{"formula": "glassy Hf–Sc–Ta–Mg–O (16.9 at.% Hf, 8.3 at.% Sc, 6.6 at.% Ta, 2.8 at.% Mg and 65.5 at.% O)", "xc": "r2SCAN with HSE06's shift", "remark": "a learned potential made the glass", "calculated Tauc gap [eV]": 5.068, "refractive index at 633 nm": 2.080}